compound  space group  functional  result
Li$_2$FeH$_4$  I4/mmm  r²SCAN  density 2.45 g cm⁻³; energy above the convex hull of competing phases 61 meV per atom; E$_{coh}$ per atom 2.71 eV atom⁻¹
YNiCu4  P-6m2  r2SCAN+rVV10  density 7.93 g cm⁻³; energy above the convex hull of competing phases -6 meV per atom; E$_{coh}$ per atom 4.51 eV atom⁻¹; DOS at the Fermi level 0.52 per eV per atom